Computed values

MACE-MPA-0 (machine-learned potential) gives arsenic replacing tellurium in CuAlSTe in Cc (substituted fraction x = 1/10) a substitutional energy of 0.46 eV.
r2SCAN+rVV10 gives molybdenum replacing chromium in SrMnCr2O8 in P-3 (substituted fraction x = 1/6) (remark: not the ground state) a substitutional energy of -0.95 eV.